Simulation summary

Compound & Symmetry & Functional & Density [g cm⁻³] & Density of states at the Fermi energy [per eV per atom] \\
\hline
rhombohedral NaHfZrTe$_{3}$ & R3m & PBEsol & 7.40 & 0.49 \\